silver gallium ditelluride (I-42d) | PBE+D3 | volume of the conventional unit cell (Z = 4): 491.9 Å³
BiSn5Se6 (C2/m) | r²SCAN+rVV10 | volume of the conventional unit cell (Z = 2): 647.8 Å³
InSbSe (P-3m1) | r²SCAN+rVV10 | volume of the conventional unit cell: 189.2 Å³ | number of atoms in the cell: 6
KCdBi (P4/nmm) | r²SCAN+rVV10 | volume of the conventional unit cell: 198.1 Å³ | number of atoms in the cell: 6
lead hafnium oxide (R3m) | PET-OMat-S+D3(BJ) (machine-learned potential) | volume of the conventional unit cell (hexagonal axes, 15 atoms): 214.8 Å³
Cu$_{2}$S$_{3}$ (P3m1) | r²SCAN | volume of the conventional unit cell: 85.50 Å³ | number of atoms in the cell: 5
La$_{2}$Se$_{2}$S (Pnma) | HSE | volume of the conventional unit cell (Z = 4): 544.4 Å³
Al$_{2}$S$_{2}$Te (I4$_{1}$md) | GGA-PBEsol (remark: doubtful: two programs disagree under PBEsol) | volume of the conventional unit cell (Z = 4): 496.8 Å³ | volume per atom: 24.84 Å³
Sn$_{3}$SiGe$_{3}$C$_{3}$ (Cm) | GGA-PBEsol | volume of the conventional unit cell: 348.4 Å³ | number of atoms in the cell: 20
Dy$_{4}$N$_{2}$Te$_{3}$ (P2$_{1}$/c) | r²SCAN+rVV10 | volume of the conventional unit cell: 920.5 Å³ | number of atoms in the cell: 36
Ti2MnCo5B2 (P4/mbm) | r²SCAN | volume of the conventional unit cell (Z = 2): 210.0 Å³
RuCo3Al4 (P4/mmm) | DFT-LDA | volume of the conventional unit cell: 92.11 Å³ | number of formula units Z: 1
LuY$_{2}$N$_{3}$ (P-3m1) | GGA-PBEsol | volume of the conventional unit cell: 83.10 Å³ | number of formula units Z: 1 | volume per atom: 13.85 Å³
La$_{2}$PdCuGe$_{2}$ (P-6m2) | DFT-LDA | volume of the conventional unit cell: 127.9 Å³ | number of formula units Z: 1
lanthanum zirconium oxide (Fd-3m) | HSE | volume of the conventional unit cell: 1254 Å³ | number of atoms in the cell: 88
CsPbClF2 (Cm) | r²SCAN+rVV10 | volume of the conventional unit cell: 267.5 Å³ | number of formula units Z: 2
CdHg$_{2}$Zn$_{2}$S$_{5}$ (R3m) | r²SCAN | volume of the conventional unit cell (hexagonal axes): 695.7 Å³ | number of formula units Z: 3
ZrNiSi$_{3}$ (Cmmm) | GGA-PBEsol | volume of the conventional unit cell: 295.2 Å³ | number of atoms in the cell: 20 | volume per atom: 14.76 Å³
YZr4N4 (I4/m) | PET-OMAD-S (machine-learned potential) | volume of the conventional unit cell: 245.6 Å³ | number of formula units Z: 2 | volume per atom: 13.64 Å³
YCr2SiP (I4mm) | GGA-PBEsol (remark: not the ground state) | volume of the conventional unit cell: 149.1 Å³ | number of formula units Z: 2
Sr$_{3}$In$_{4}$Ge$_{2}$ (C2/m) | PET-OMat-S (machine-learned potential) | volume of the conventional unit cell: 528.9 Å³ | number of atoms in the cell: 18
RuPt$_{2}$Au (P4/mmm) | LAK | volume of the conventional unit cell: 65.25 Å³ | number of formula units Z: 1
LiBiO$_{2}$ (P6$_{3}$/mmc) | r²SCAN | volume of the conventional unit cell: 135.2 Å³ | number of atoms in the cell: 8
InAlPAs (P3m1) | GGA-PBE | volume of the conventional unit cell: 298.8 Å³ | number of formula units Z: 3 | volume per atom: 24.90 Å³
La$_{4}$Au$_{3}$Li (Pmm2) | r²SCAN | volume of the conventional unit cell (Z = 1): 224.5 Å³
K$_{2}$Ag$_{2}$SiGeO$_{6}$ (C2) | PBEsol+D3 | volume of the conventional unit cell (24 atoms): 337.8 Å³ | volume per atom: 14.07 Å³
Ta3Ru2 (R-3m) | GGA-PBEsol | volume of the conventional unit cell (hexagonal axes): 246.7 Å³ | number of atoms in the cell: 15
Mn$_{2}$CrIr$_{2}$CuGa$_{2}$ (P-4m2) | GGA-PBEsol (remark: doubtful) | volume of the conventional unit cell (Z = 1): 104.9 Å³ | volume per atom: 13.11 Å³
Cd$_{2}$HgS$_{2}$Se (P3m1) | PET-OMAD-S (machine-learned potential) | volume of the conventional unit cell: 156.2 Å³ | number of formula units Z: 1
W$_{2}$IrPt$_{5}$ (Amm2) | r²SCAN | volume of the conventional unit cell (Z = 2): 243.3 Å³
Cu3Au-type Ni$_{3}$Sn | PET-OMat-S (machine-learned potential) | volume of the conventional unit cell (4 atoms): 51.61 Å³ | volume per atom: 12.90 Å³
Na$_{2}$TlAsO$_{4}$ (I-42m) | GGA-PBEsol | volume of the conventional unit cell: 248.1 Å³ | number of formula units Z: 2